Calculated properties

| Formula | Case | Functional | Remark | E$_{bind}$ (energy cost of separating the pair) for $\mathrm{C_{B}}^{1-}$ + $\mathrm{C_{B}}^{1-}$ + 2 e⁻ → ($\mathrm{C_{B}}$-$\mathrm{C_{B}}$)$^{4-}$ [eV] |
|---|---|---|---|---|
| c-boron nitride | $\mathrm{C_{B}}$-$\mathrm{C_{B}}$ complex | HSE06 | some electrons of C_B–C_B(-4) may be the host's own; C_B–C_B(-4) may not be converged | 1.20 |